Computed values

Formula; Theory; E_rel (start = 0) [eV]
Si: the Si(001) surface with 1 Al and 2 O added, structure a6e452; DFT (r2SCAN); 0.31